DFT results

With r2SCAN, we obtain for InGaTe3 [Cc] (remark: signs depend on the cell's orientation) a second-order non-linear optical coefficient d33 of 276 pm/V, a second-order non-linear optical coefficient d12 of 121 pm/V, a second-order non-linear optical coefficient d32 of -82.3 pm/V, a second-order non-linear optical coefficient d11 of -68.8 pm/V, a second-order non-linear optical coefficient d31 of -66.6 pm/V and a second-order non-linear optical coefficient d13 of 11.9 pm/V.
With r2SCAN, we obtain for Cu2BeSiS4 [I-42m] (remark: signs depend on the cell's orientation) a second-order non-linear optical coefficient d14 of -5.85 pm/V.
Calculations on Li2GeF6 (lithium hexafluorogermanate) [P321, #150] with r2SCAN (remark: signs depend on the cell's orientation) yield a second-order non-linear optical coefficient d11 of -0.01 pm/V.
Calculations on Be2PN3 [Cmc21, #36] with r2SCAN (remark: signs depend on the cell's orientation) yield a second-order non-linear optical coefficient d31 of -2.01 pm/V, a second-order non-linear optical coefficient d32 of -1.62 pm/V and a second-order non-linear optical coefficient d33 of 1.29 pm/V.
With r2SCAN, we obtain for BaP10 [Cmc21, #36] (remark: signs depend on the cell's orientation) a second-order non-linear optical coefficient d33 of 29.6 pm/V, a second-order non-linear optical coefficient d32 of -11.5 pm/V and a second-order non-linear optical coefficient d31 of 8.75 pm/V.
With r2SCAN, we obtain for β-lithium beryllium silicate (remark: signs depend on the cell's orientation) a second-order non-linear optical coefficient d11 of -0.48 pm/V, a second-order non-linear optical coefficient d31 of 0.15 pm/V, a second-order non-linear optical coefficient d32 of -0.08 pm/V, a second-order non-linear optical coefficient d12 of -0.02 pm/V, a second-order non-linear optical coefficient d33 of -0.01 pm/V and a second-order non-linear optical coefficient d13 of 0.01 pm/V.
Calculations on BaAl2Si3O4N4 [Cmc21, #36] with r2SCAN (remark: signs depend on the cell's orientation) yield a second-order non-linear optical coefficient d31 of 1.10 pm/V, a second-order non-linear optical coefficient d33 of -0.77 pm/V and a second-order non-linear optical coefficient d32 of -0.33 pm/V.
With r2SCAN, we obtain for Sr2Zn2O2TeSe [P3m1, #156] (remark: signs depend on the cell's orientation) a second-order non-linear optical coefficient d33 of 5.84 pm/V, a second-order non-linear optical coefficient d31 of 2.07 pm/V and a second-order non-linear optical coefficient d22 of 1.42 pm/V.
Calculations on ordered Mg0.5Zn0.5Te [P-4m2, #115] with r2SCAN (remark: signs depend on the cell's orientation) yield a second-order non-linear optical coefficient d31 of -24.9 pm/V.
Calculations on La3CuSnS7 [P63, #173] with r2SCAN (remark: signs depend on the cell's orientation) yield a second-order non-linear optical coefficient d31 of -6.36 pm/V and a second-order non-linear optical coefficient d33 of 2.97 pm/V.